First-principles data

Ba2Si (space group Pnma), (101) surface, ending in BaSi over Ba | r2SCAN | displacement of surface barium atoms away from the middle of the slab: 0.27 Å | displacement of surface silicon atoms away from the middle of the slab: -0.40 Å
Ho2In(10-10) surface (space group No. 194), HoIn-terminated, with 2 Ho beneath | r2SCAN | displacement of surface holmium atoms away from the middle of the slab: -0.04 Å | displacement of surface indium atoms away from the middle of the slab: -0.12 Å
F9Fe2Sc(10-10) surface (space group No. 164), terminated by a half-occupied layer of F, with FeF, 2 F and ScF beneath | r2SCAN+U | displacement of surface fluorine atoms away from the middle of the slab: 0.57 Å
barium tungstate-II(010) surface, terminated by a half-occupied layer of O, with a half-occupied layer of O, O, O, BaW, a half-occupied layer of O and O beneath | r2SCAN | displacement of surface oxygen atoms away from the middle of the slab: -1.51 Å
Cs2ZnBr4 (cesium tetrabromozincate) (space group No. 62), (100) facet, Cs-terminated, with 2 Br, Br, Zn and Cs beneath | r2SCAN+rVV10 | displacement of surface cesium atoms away from the middle of the slab: 0.01 Å
Ga9Pd2Yb3(100) surface (space group No. 71), Ga9Pd2Yb3-terminated, with Ga9Pd2Yb3 beneath | r2SCAN | displacement of surface palladium atoms away from the middle of the slab: -0.23 Å
α-hafnium oxide phosphate(20-1) surface (space group No. 12), O-terminated, with O and P beneath | r2SCAN | displacement of surface oxygen atoms away from the middle of the slab: -0.01 Å
GeMnRu2(110) surface (space group No. 225), GeMnRu2-terminated, with GeMnRu2 beneath | r2SCAN | displacement of surface germanium atoms away from the middle of the slab: 0.05 Å | displacement of surface ruthenium atoms away from the middle of the slab: -0.12 Å | displacement of surface manganese atoms away from the middle of the slab: 0.09 Å
Gd2Si2O7 (space group Pnma), (010) surface, ending in Gd over 2 O | r2SCAN | displacement of surface gadolinium atoms away from the middle of the slab: -0.46 Å
CoPTa4(001) surface (space group No. 124), terminated by a half-occupied layer of CoP, with 4 Ta beneath | r2SCAN | displacement of surface cobalt atoms away from the middle of the slab: -0.07 Å | displacement of surface phosphorus atoms away from the middle of the slab: -0.12 Å
wurtz-stannite AgCd2GaSe4(010) surface, Se-terminated, with Ag beneath | r2SCAN+rVV10 | displacement of surface selenium atoms away from the middle of the slab: 0.30 Å
ZnAl2Se4 (space group I-4), (100) surface, ending in half a plane of Se over ZnAl2 | r2SCAN | displacement of surface selenium atoms away from the middle of the slab: 0.11 Å
Pd5Y3(111) surface (space group No. 63), Y-terminated, with Y and 2 Pd beneath | r2SCAN | displacement of surface yttrium atoms away from the middle of the slab: -0.28 Å
K6MnS4(11-20) surface (space group No. 186), K-terminated, with KS beneath | r2SCAN+rVV10 | displacement of surface potassium atoms away from the middle of the slab: -0.05 Å
EuFMoO4(010) surface (space group No. 14), O-terminated, with O beneath | r2SCAN | displacement of surface oxygen atoms away from the middle of the slab: -0.09 Å
AlMoO6Sr2(101) surface (space group No. 139), terminated by a half-occupied layer of Al, with SrO3 beneath | r2SCAN+U | displacement of surface aluminum atoms away from the middle of the slab: -0.29 Å